When Mo₂SSe₃ (space group P3m1, no. 156) is calculated with PBE+D3(BJ), the cell volume is 114.6 Å³ and the number of formula units Z is 1.
We ran r2SCAN on CoLaSi (space group I4₁md, no. 109) and found that its volume of the unit cell is 250.1 Å³ and its number of formula units Z is 4.